First-principles data

B$_4$FeY (Pbam) / DFT-r2SCAN (remark: the magnetic order is undecided) / total magnetic moment 0.00 μB per formula unit
B$_4$CeIr$_4$ (P4$_2$/n) / DFT-PBE / total magnetic moment 0.00 μB per formula unit
β-NaFeO2-type MgN$_2$Sn / DFT-PBE / total magnetic moment 0.00 μB per formula unit
Li3ScMg4 (Im-3m) / DFT-r2SCAN / total magnetic moment 0.9 μB per formula unit
FeLiMnO$_4$ (P4$_1$22) / r2SCAN+U / total magnetic moment 2.00 μB per formula unit
O$_4$RuTl (I4$_1$/a) / DFT-r2SCAN / total magnetic moment 0.00 μB per formula unit
TlLaO2 (R-3m) / DFT-r2SCAN / total magnetic moment 0.00 μB per formula unit
CaMnO3 (Pnma) / DFT-r2SCAN / total magnetic moment 0.00 μB per formula unit
Co$_3$Mn$_2$Si (P6$_3$/mmc) / DFT-PBEsol / total magnetic moment 0.00 μB per formula unit
B1 TbTe / DFT-PBEsol (remark: doubtful: the cells may be in different spin or electronic states, so their differences needn't come from the stated change; other calculations of this phase find no net moment) / total magnetic moment 5.61 μB per formula unit
MnFeAl (P63/mmc) / r2SCAN+rVV10 / total magnetic moment 5.94 μB per formula unit
GeAs2Te4 (R3m) / r2SCAN+D4 / total magnetic moment 0.00 μB per formula unit
AmFeH$_8$Mg$_2$ (P$\bar{3}$m1) / DFT-r2SCAN / total magnetic moment 7.00 μB per formula unit
F$_3$Gd (Fm$\bar{3}$m) / DFT-r2SCAN (remark: the magnetic order is undecided) / total magnetic moment 7.0 μB per formula unit
ZrNb2O6 (P21/c) / DFT-HSE06 / total magnetic moment 0.00 μB per formula unit
NiO$_2$Rb$_2$ (I4/mmm) / r2SCAN+U / total magnetic moment 0.00 μB per formula unit